With DFT-r2SCAN, we obtain for orthorhombic VMoC [Pmn2_1] a magnetic moment per formula unit of 0.00 μB.
Calculations on monoclinic Cu2TaNbO6 [C2/m] with r²SCAN+U yield a total magnetic moment per formula unit of 0.00 μB.
With DFT-HSE06, we obtain for tetragonal Zn2SnSe4 [I-42m] a total magnetic moment per formula unit of 0.00 μB.
With DFT-r2SCAN, we obtain for trigonal Co4Al2O9 [P-3c1] a total magnetic moment of 0.00 μB/formula unit.